Computed values

Mo2Si in P-62m, hexagonal; DFT-r2SCAN; cell volume V: 131.2 Å³; number of atoms in the cell: 9
BaIn2O4 in P21/c; DFT-r2SCAN; cell volume V: 828.8 Å³; number of formula units Z: 8
HoEuNi8B2 in P6/mmm, hexagonal; PBE+U; cell volume V: 150.8 Å³; number of formula units Z: 1
InAs in P4/nmm, tetragonal; DFT (LDA); cell volume V (Z = 2): 91.31 Å³
GaP3N6 in P6/mmm, hexagonal; r2SCAN+rVV10; cell volume V: 226.0 Å³; number of atoms in the cell: 20
Li2UNp2S6 in C2/m, monoclinic; DFT-r2SCAN; cell volume V (Z = 2): 521.0 Å³
chalcopyrite NaPN2; PET-OMat-S+D3(BJ) (machine-learned potential); cell volume V: 170.9 Å³; number of formula units Z: 4
LaB4 in P4/mbm, tetragonal; revPBE; cell volume V (20 atoms): 226.6 Å³
LuCuAs2 in P4/nmm, tetragonal; DFT-r2SCAN; cell volume V (8 atoms): 143.1 Å³
HfSn(BO3)2 in R-3; DFT-r2SCAN; cell volume V (hexagonal axes): 361.2 Å³; number of atoms in the cell: 30; volume per atom: 12.04 Å³
Ba2SrMgTe4 in P2/m, monoclinic; PET-OMat-S (machine-learned potential); cell volume V (8 atoms): 305.9 Å³
Cu3AgCd2Si2O4Te4 in C2, monoclinic; DFT-PBEsol; cell volume V (32 atoms): 720.3 Å³; volume per atom: 22.51 Å³